Calculated properties

| crystal | space group | case | functional | remark | result | measured |
|---|---|---|---|---|---|---|
| BaSnO₃(110)/As₂Se₃(010) junction, lattice match 2 | - | - | r2SCAN+rVV10 | - | work of separation 0.711 J/m²; smallest cross-interface atomic separation 1.83 angstrom; interface dipole (ID) -0.163 eV | - |
| trigonal MgAl₂Ge₂ | P3̄m1, No. 164 | - | r2SCAN | - | ρλ product along the least favorable axis 146 ×10⁻¹⁶ Ω m² | - |
| monoclinic Li₄SeO₅ | C2/c, No. 15 | - | HSE06 | - | clamped-ion dielectric permittivity ε(∞) 2.77; index of refraction (n) 1.66; birefringence Δn 0.067; reflectivity below the band gap 0.062; optical polarizability 8.50 Å³ per formula unit | - |
| cubic CrRh₂Zn | Fm3̄m, No. 225 | - | r2SCAN | - | ε_1 at 633 nm -1.9; imaginary part of the relative permittivity at 633 nm 33 | - |
| orthorhombic CuC₆N₂H₄SCl | Ima2, No. 46 | - | r2SCAN+rVV10 | - | modulus of rigidity (G) 7.7 GPa; E 20.6 GPa; ν 0.35; mass per unit volume 2.24 g cm⁻³; hydrostatic bulk modulus 19.1 GPa; universal anisotropy index (5G_V/G_R + K_V/K_R − 6) 8.2 | - |
| rock-salt CaSe | Fm-3m | +1% uniaxial strain along [111] | TASK | - | calculated smallest direct gap 4.388 eV | unstrained CaSe (NaCl structure, Fm-3m): smallest direct gap = 4.9 eV (2 K, at X) |
| orthorhombic Na₂PtTe₂ | Cmc2₁, No. 36 | - | r2SCAN+rVV10 shifted to the HSE06 gap | - | calculated onset energy in excess of the band gap E_g 0.64 eV; lowest photon energy with direct absorption coefficient α_dir ≥ 10 μm⁻¹ 2.25 eV; 589 nm absorption coefficient due to k-conserving transitions 2.9 per μm; η_max of an ideal 0.5 μm thick solar cell (direct transitions only) 13.3 % | - |
| orthorhombic BaErCuS₃ | Cmcm, No. 63 | - | GW (G0W0 from r2SCAN) | - | VBM quasiparticle weight Z 0.73; Z_CBM 0.80 | - |
| orthorhombic Gd₃YO₆ | Cmc2₁, No. 36 | - | r2SCAN | - | convex hull distance ΔE_hull 82 meV per atom; atomisation energy per atom 7.00 eV/atom; mass per unit volume 7.44 g cm⁻³ | - |
| NiPd6InTe | C2/m | - | r2SCAN | the magnetic order is undecided | total magnetic moment per atom 0.0 Bohr magnetons per atom | - |
| monoclinic Rb₂Cu₂HgCl₆ | C2/m, No. 12 | - | r2SCAN+rVV10 | - | energy offset between the first and second valence bands 0.08 eV | - |
| SrCo4Si6 | I-42m | - | r2SCAN | - | ħω_p (intraband, unscreened) 2.49 eV; lowest principal unscreened plasma frequency 1.52 eV; lowest-energy plasmon 18.81 eV; solar absorptance of an opaque sample 54 %; daylight transmission at 10 nm thickness 20 %; hyperbolic bandwidth 0.00 eV | - |
| monoclinic K₇OI₄ | C2/m, No. 12 | - | r2SCAN+rVV10 | - | d_NN(K–O) 2.55 angstrom; d_NN(K–I) 3.44 angstrom | - |
| In3SiF7 | Cm | electrons | HSE06 + spin-orbit coupling | - | S at carrier concentration 1e+18 cm⁻³ and T = 600 K -608 μV K⁻¹; S at carrier concentration 1e+19 cm⁻³ and T = 600 K -410 μV K⁻¹; S at carrier concentration 1e+20 cm⁻³ and T = 600 K -217 μV K⁻¹; S at carrier concentration 1e+21 cm⁻³ and T = 600 K -69 μV K⁻¹ | - |
| tetragonal ordered K₀.₅Na₀.₅LaVO₄ | P4/nmm, No. 129 | - | r2SCAN | - | formation enthalpy -3.0 eV/atom | - |
| tetragonal ZrAuGa₂ | P4/mmm, No. 123 | - | r2SCAN | - | bulk modulus 126 GPa | - |
| triclinic KNaS₂O₇ | P1̄, No. 2 | - | r2SCAN | without LO-TO splitting | highest phonon wavenumber at q = 0 (without LO–TO splitting) 1311 cm⁻¹ | - |
| La3SnO | Pm-3m | -0.8% biaxial strain in the (001) plane | HSE06 | - | V/N 25 Å³/atom | - |
| trigonal Ta₂CN | P3m1, No. 156 | (0001) in-plane biaxial strain of -2% | LDA | - | density of electronic states g(E) within roughly 0.2 eV on either side of the Fermi level 0.576 states/eV per atom; average Fermi velocity 3.676 10⁵ m/s | - |
| diamond cubic Si | - | (Niᵢ + Al(Si)) complex | HSE06 | at or just beyond a band edge in HSE06 | (0/+1) level relative to the valence band maximum -0.01 eV; (0/+1) level's depth below the conduction band minimum 1.15 eV | - |
| InₓAl₁₋ₓAs (x = 0.3125)/CdS₁₋ₓSeₓ (x = 0.5) interface on a (110) InP substrate | - | - | HSE06 + spin-orbit coupling | - | valence band step from the second layer to the first layer 0.814 eV; calculated band gap E_g of the first layer 1.633 eV; calculated band gap E_g of the second layer 1.670 eV | - |
| hexagonal Zr₁₀Zn₃Bi₃ | P6̄2m, No. 189 | - | r2SCAN | - | ε″ (interband, 0.5 eV) 68; ε″ (interband, 0.75 eV) 43; ε″ (interband, 1 eV) 35; ε″ (interband, 1.25 eV) 25; ε″ (interband, 1.5 eV) 20; ε″ (interband, 2 eV) 20 | - |
| Mg3ZnO4 | C2/m | neutral Zn-on-Mg antisite (site 2 of 3), 32-atom cell, from the pure elements | LDA | doubtful: it includes the strain energy of another functional's geometry | defect formation enthalpy ΔH_f 2.8 eV | - |
| La2Rh3Pt | R-3m | - | r2SCAN | - | N(E_F) with SOC 0.56 per eV per atom; cohesion energy calculated with SO coupling 5.63 eV/atom | - |